DFT results

compound  symmetry  functional  remark  result
Ag3AsS4  Pmn21  r2SCAN+D4  -  unit-cell volume (Z = 2) 351.0 Å³
chalcopyrite MgGeP2  -  PET-MAD-S 1.6 (machine-learned potential)  -  unit-cell volume (Z = 4) 355.0 Å³; volume per atom 22.18 Å³
Mn4Zn3GaSi4  Amm2  PBEsol  -  unit-cell volume 322.2 Å³; number of formula units Z 2
WSCl4  P-1  PET-MAD-S 1.6+D3(BJ) (machine-learned potential)  -  unit-cell volume 307.6 Å³; number of atoms in the cell 12; volume per atom 25.63 Å³
Lu2H2ClI3  P3m1  LDA  -  unit-cell volume 176.7 Å³; number of atoms in the cell 8; volume per atom 22.08 Å³
CeB2C  R-3m  r2SCAN  -  unit-cell volume (hexagonal axes) 428.8 Å³; number of formula units Z 9
CdSnSb2  R3m  PBEsol  -  unit-cell volume (hexagonal axes) 412.0 Å³; number of formula units Z 3
K2MnI2Cl4  I4/mmm  N12  -  unit-cell volume (Z = 2) 553.3 Å³
Ca2TiSnO6  Pmm2  rigid-ion Morse (force field)  doubtful  unit-cell volume (10 atoms) 121.9 Å³; volume per atom 12.19 Å³
PbSnS2  R3m  MACE-MPA-0 (machine-learned potential)  -  unit-cell volume (hexagonal axes, 12 atoms) 426.3 Å³
Cu3NiTe4  P-43m  LDA  -  unit-cell volume 172.4 Å³; number of formula units Z 1
PbSiBi2  R3m  PET-OMat-S (machine-learned potential)  -  unit-cell volume (hexagonal axes, 12 atoms) 423.5 Å³